Calculated properties

crystal, space group, case, theory, peak thermoelectric power factor per relaxation time at 300 K [×10¹⁰ W/(m K² s)], peak thermoelectric power factor per relaxation time at 600 K [×10¹⁰ W/(m K² s)], peak thermoelectric power factor per relaxation time at 900 K [×10¹⁰ W/(m K² s)]
Ca2(C2O4)Cl2·2H2O, "C2/m, #12", n-type conduction, HSE06 + spin-orbit coupling, 9.5, 14, 13
BaAl2GeS6, "P1, #1", n-type conduction, r²SCAN + spin-orbit coupling, 13, 22, 27